AMSET without the carriers' screening of phonons (r²SCAN's bands fitted to HSE06's, with spin-orbit coupling) run on TlBrF in Pm finished: POP share of the total hole scattering rate at 900 K (pure crystal) = 94 %, best-to-worst-axis S²σ ratio at 900 K from AMSET, at the hole concentration that maximises the best-axis S²σ = 9.1, maximum p-type power factor along the best axis at 900 K from AMSET = 2.1 μW/(cm K²), AMSET electrical conductivity at 900 K for a hole concentration of 10¹⁹ cm⁻³ = 1 S/cm, AMSET-calculated mobility at 900 K for a hole concentration of 10¹⁹ cm⁻³ = 1 cm²/Vs